DFT results

MoSTe (Cm), sheet, 2 layers by PBE+D3(BJ) => cleaving energy 0.56 J m⁻²